1. TlBaI3 (space group #62): r2SCAN+rVV10 cell volume V 857.8 Å³, number of formula units Z 4
2. Na4HgP2 (space group #166): MACE-MPA-0 (machine-learned potential) conventional cell volume (hexagonal axes, Z = 3) 548.0 Å³
3. TiSO5 (space group Pnma): PBE volume of the conventional unit cell (Z = 4) 396.4 Å³
4. Sr2CuNiCoFeN4 (space group #2): r2SCAN unit cell volume (Z = 2) 312.6 Å³
5. SnZn2S3 (space group #156): PBEsol unit cell volume (6 atoms) 136.4 Å³
6. Ba2Ta15O32 (space group #148): r2SCAN unit-cell volume (hexagonal axes) 1876 Å³, number of atoms in the cell 147
7. CoRh2IrAl4 (space group #166): r2SCAN conventional cell volume (hexagonal axes, 24 atoms) 310.6 Å³
8. CoPt2 (space group I4/mmm): PET-OMat-S (machine-learned potential) volume of the conventional unit cell 85.09 Å³, number of atoms in the cell 6
9. Ca3PdIn3Si2 (space group #189): r2SCAN cell volume V (9 atoms) 203.1 Å³
10. Ba2SrAlO (space group #123): r2SCAN+rVV10 unit cell volume (Z = 1) 152.9 Å³, volume per atom 30.57 Å³
11. KGe2H (space group #186): r2SCAN volume of the conventional unit cell (Z = 2) 175.0 Å³, volume per atom 21.87 Å³
12. A15 Mo3Pt (space group #223): EAM (force field) volume of the unit cell 128.3 Å³, number of atoms in the cell 8
13. MgSnO3 (space group #155): LDA unit cell volume (hexagonal axes, Z = 6) 335.9 Å³
14. CaAl2Te4 (space group P4/nbm): SevenNet-l3i5 (machine-learned potential) volume of the conventional unit cell (Z = 2) 451.3 Å³
15. Pt2AgSn4 (space group #166): OFR2 conventional cell volume (hexagonal axes, 21 atoms) 458.4 Å³
16. Hg4F9 (space group P-42m): r2SCAN unit cell volume 173.8 Å³, number of atoms in the cell 13
17. Ru7Si2O12 (space group C2/c): HISS unit cell volume (Z = 4) 869.7 Å³
18. TiAlCo2 (space group #123): PBEsol unit cell volume 47.83 Å³, number of atoms in the cell 4
19. Ti2CuIn (space group I4/mmm): r2SCAN+rVV10 volume of the unit cell (Z = 4) 263.2 Å³
20. La3Co3Sb (space group #176): r2SCAN (remark: doubtful) unit cell volume 348.1 Å³, number of atoms in the cell 14
21. Ba2PtIrO6 (space group #12): r2SCAN unit cell volume 296.6 Å³, number of formula units Z 2
22. CdPb3Se2STe (space group #8): r2SCAN volume of the unit cell 510.2 Å³, number of atoms in the cell 16, volume per atom 31.88 Å³
23. CsBrF (space group #51): r2SCAN unit cell volume (Z = 4) 367.4 Å³
24. TiTa7 (space group #123): PBEsol unit-cell volume (Z = 1) 140.1 Å³